Simulation summary

## RbSrNpCl6 [P-31c]
r2SCAN+rVV10 results
total magnetic moment per atom: 0.00 μB/atom

## MgAu2Al [Fm-3m]
r2SCAN results
total magnetic moment per atom: 0.00 μB/atom

## Ag3Co [I4/mmm]
HSE06 results
remark: not the ground state
total magnetic moment per atom: 0.50 μB/atom

## Ti2FeIrSb2 [I-42d]
r2SCAN results
total magnetic moment per atom: 0.17 μB/atom

## LaNi4Cu [Cmmm]
r2SCAN results
total magnetic moment per atom: 0.10 μB/atom

## CoO2 [Ia-3]
r2SCAN+U results
total magnetic moment per atom: 0.00 μB/atom

## CuC10N2H6Br6 [P-1]
r2SCAN+rVV10 results
total magnetic moment per atom: 0.04 μB/atom

## CdGe2O5 [Cmcm]
HSE06 results
total magnetic moment per atom: 0.00 μB/atom

## La11Ag4Al9 [Cmmm]
r2SCAN results
total magnetic moment per atom: 0.00 μB/atom

## Sr2ReO4 [I4/mmm]
HSE06 results
total magnetic moment per atom: 0.00 μB/atom

## CaFe2O4-type SrY2O4
r2SCAN results
total magnetic moment per atom: 0.00 μB/atom

## Au2ScO4 [C2/c]
r2SCAN results
total magnetic moment per atom: 0.00 μB/atom

## CsTaF6 [R-3]
r2SCAN+rVV10 results
total magnetic moment per atom: 0.00 μB/atom

## In2MoO4(TeO3)2 [P21/c]
r2SCAN results
total magnetic moment per atom: 0.00 μB/atom

## BaReCl6 [R-3]
r2SCAN+rVV10 results
total magnetic moment per atom: 0.00 μB/atom

## Ca2La6YNi3N9 [C2/m]
r2SCAN results
remark: the magnetic order is undecided
total magnetic moment per atom: 0.10 μB/atom